Calculated properties

crystal	space group	case	functional	remark	result
(100)-oriented BaCoFeP₂ surface	I4̄m2, #119	7.4 Å thin film	DFT (LDA)	-	D(E) averaged from about 0.2 eV below to about 0.2 eV above E_F 0.814 states/eV per atom; spin polarization P close to the Fermi level -25.67 %; maximum local spin moment 1.605 Bohr magnetons
Ag₂AsPd₅	I4/mmm, #139	(110) in-plane biaxial strain of -2.25%, no out-of-plane cell relaxation	DFT-PBEsol	-	D(E) averaged from about 0.2 eV below to about 0.2 eV above E_F 0.467 states/eV per atom; E(ε) − E(0) 18.39 meV/atom; avg. in-plane stress (+ = tension) -9.187 GPa
As₂GaIn₂Sb	P3̄m1, #164	+3.38% [0001]/[11̄00] shear strain	r2SCAN+SOC	-	D(E) averaged from about 0.2 eV below to about 0.2 eV above E_F 0.427 states/eV per atom; E(ε) − E(0) 3.012 meV/atom; shear stress τ 1.277 GPa
Ge₄Nb₃Ti₃	Amm2, #38	+1% biaxial strain parallel to (001)	DFT-r2SCAN	-	D(E) averaged from about 0.2 eV below to about 0.2 eV above E_F 0.362 states/eV per atom; E(ε) − E(0) 2.643 meV/atom; avg. in-plane stress (+ = tension) 2.798 GPa
BaLaO₆Zr₂	P4/mmm, #123	constrained to the BaLaTi₂O₆ lattice	optPBE-vdW	-	D(E) averaged from about 0.2 eV below to about 0.2 eV above E_F 0.326 states/eV per atom
AlCu₂Ir	F4̄3m, #216	-	DFT-r2SCAN	-	D(E) averaged from about 0.2 eV below to about 0.2 eV above E_F 0.340 states/eV per atom; Fermi velocity averaged over the Fermi surface 7.516 10⁵ m/s
MoSe₄Ti	P6̄m2, #187	-	GFN1-xTB (tight binding)	doubtful: it relaxed to a cell whose proportions differ from the given one's by over 8%	D(E) averaged from about 0.2 eV below to about 0.2 eV above E_F 0.760 states/eV per atom
FeSi₂Zr₂	C2/m, #12	-1.5% strain applied along the [001] axis	DFT-HSE06	-	D(E) averaged from about 0.2 eV below to about 0.2 eV above E_F 0.262 states/eV per atom; E(ε) − E(0) 2.910 meV/atom; uniaxial tensile stress (negative in compression) -4.117 GPa
(110)-oriented Hf₃NiRu₂ surface	P4/mmm, #123	9.0 Å thin film	DFT-PBEsol	-	D(E) averaged from about 0.2 eV below to about 0.2 eV above E_F 0.811 states/eV per atom
CuF₆Zr	Fm3̄m, #225	constrained to the ZrAuF₆ lattice	DFT-r2SCAN	doubtful: the average over energy may be far from the value at the Fermi level itself, and can even change the other way	D(E) averaged from about 0.2 eV below to about 0.2 eV above E_F 0.587 states/eV per atom
Zr2Fe2Al	Immm	+3% uniaxial strain along [100]	HSE12	-	D(E) averaged from about 0.2 eV below to about 0.2 eV above E_F 0.402 states/eV per atom; E(ε) − E(0) 7.716 meV/atom; uniaxial tensile stress (negative in compression) 5.429 GPa
Ta4Ru3Al	P4/mmm	(110) surface, 4.2 Å film	DFT-HSE06	-	D(E) averaged from about 0.2 eV below to about 0.2 eV above E_F 0.743 states/eV per atom